Computed values

Q: What does r2SCAN give for Au₈Mg (No. 162)?
A: The total spin moment is 0.00 μB per formula unit.

Task: estimate the PBEsol result for Pt₃CoY₂Si₄ (No. 115) (remark: other calculations of this phase find no net moment).
Answer: total spin moment 0.73 μB per formula unit

Q: What does BEEF-vdW give for Ba3SnO5 (P4/mmm)?
A: The total spin moment is 0.00 μB per formula unit.

Task: estimate the LDA (VWN) result for NiCo₂Ta (No. 123).
Answer: total spin moment 0.62 μB per formula unit

Task: estimate the HSE06 result for Cu₂TbAg₆K₅F₃₂ (No. 3) (remark: 4f moments left out).
Answer: total spin moment 0.00 μB per formula unit

Q: What does PBEsol give for SnFe₃ (No. 225)?
A: The total spin moment is 6.57 μB per formula unit.

Task: estimate the PBE result for WVO4 (Cmmm).
Answer: total spin moment 2.15 μB per formula unit

Q: What does r2SCAN+U give for MnSmO₃ (No. 62) (remark: 4f moments left out)?
A: The total spin moment is 4.0 μB per formula unit.

Task: estimate the r2SCAN result for Au₃Eu (No. 63).
Answer: total spin moment 0.00 μB per formula unit

Task: estimate the r2SCAN result for Co₃Fe₂ (No. 139).
Answer: total spin moment 11.33 μB per formula unit

Q: What does r2SCAN give for olivine-type Ca₂SiS₄?
A: The total spin moment is 0.00 μB per formula unit.

Q: What does r2SCAN give for Al₆Mg₂B₂C₅ (No. 167)?
A: The total spin moment is 0.00 μB per formula unit.

Task: estimate the r2SCAN+U+rVV10 result for V₃K₆Cl₁₄ (No. 143).
Answer: total spin moment 7.00 μB per formula unit

Task: estimate the rev-vdW-DF2 result for Li₃O₂F (No. 167).
Answer: total spin moment 0.00 μB per formula unit

Task: estimate the r2SCAN result for PbSrI (No. 129).
Answer: total spin moment 0.00 μB per formula unit

Q: What does r2SCAN give for Zn₂HgF₆ (No. 31)?
A: The total spin moment is 0.00 μB per formula unit.

Task: estimate the r2SCANh result for Hf₇CrZn₁₆O₃₂ (No. 12) (remark: the magnetic order is undecided).
Answer: total spin moment 2.00 μB per formula unit

Q: What does PBE give for B2 IrSc (No. 221)?
A: The total spin moment is 0.00 μB per formula unit.

Task: estimate the PBEsol+U result for SmFeSi (P4/nmm) (remark: other calculations of this phase find no net moment).
Answer: total spin moment 6.08 μB per formula unit

Task: estimate the r2SCAN result for AlCdSbSe (No. 24).
Answer: total spin moment 0.00 μB per formula unit

Q: What does r2SCAN give for MoW₅Ta₃As (No. 129)?
A: The total spin moment is 0.00 μB per formula unit.

Task: estimate the r2SCAN0 result for BeLiCl₃ (No. 20).
Answer: total spin moment 0.00 μB per formula unit

Q: What does HSE06 give for Ni₄FeCo₃ (No. 8) (remark: another spin order may be lower)?
A: The total spin moment is 12.12 μB per formula unit.

Task: estimate the r2SCAN result for AuNi₂Mg₃La₃ (No. 189).
Answer: total spin moment 0.00 μB per formula unit